## iron diantimonide [#58]
DFT-LDA results
cell volume (6 atoms): 112.3 Å³

## SrLaAu2Sn2 [#12]
WC results
volume of the conventional unit cell: 315.5 Å³
number of formula units Z: 2
volume per atom: 26.29 Å³

## Li2BaFeAlAs3 [#59]
r2SCAN meta-GGA results
cell volume: 328.0 Å³
number of formula units Z: 2
volume per atom: 20.50 Å³

## Ta8Nb [I4/mmm]
MACE-MPA-0 (machine-learned potential) results
conventional cell volume: 329.5 Å³
number of formula units Z: 2